MoO2F2 in Cmcm
functional: r2SCAN+rVV10 and r2SCAN
electron Fröhlich coupling constant: 1.81
conduction-band polaron binding energy: 153 meV
polaronic electron mass: 1.6 mₑ
average LO phonon energy: 83 meV

K2Mg(CO3)2 in R-3m
functional: r²SCAN
electron Fröhlich coupling constant: 4.28
conduction-band polaron binding energy: 262 meV
polaronic electron mass: 3.2 mₑ
valence-band Fröhlich constant: 6.29
average LO phonon energy: 58 meV